Computed values

| Crystal | Space group | Method | Result |
|---|---|---|---|
| Lu<sub>4</sub>Co<sub>2</sub>Sn<sub>5</sub> | C2/m, monoclinic | HSEsol | unit-cell volume (22 atoms) 472.5 Å³ |
| rock-salt ZrN | Fm-3m | DFT-PBEsol | cell volume V (Z = 4) 94.46 Å³; volume per atom 11.81 Å³ |
| Ba<sub>2</sub>MgSi | Amm2, orthorhombic | SevenNet-0 (machine-learned potential) | conventional cell volume 301.1 Å³; number of atoms in the cell 8; volume per atom 37.64 Å³ |
| As2SSe2 | C2/m | vdW-DF2 | unit cell volume 553.4 Å³; number of formula units Z 4 |
| SrGeBr | R-3m, rhombohedral | DFT-HSE06 | unit-cell volume (hexagonal axes, Z = 6) 583.5 Å³; volume per atom 32.41 Å³ |
| TiSi<sub>2</sub>O<sub>6</sub> | P-31m, trigonal | r²SCAN+rVV10 | cell volume V (9 atoms) 77.07 Å³ |
| FrRb<sub>2</sub>H<sub>3</sub> | P-3m1, trigonal | r²SCAN+rVV10 | cell volume V 170.4 Å³; number of atoms in the cell 6; volume per atom 28.40 Å³ |
| tetragonal perovskite strontium zirconium oxide | - | DFT-PBE | unit-cell volume (20 atoms) 283.4 Å³ |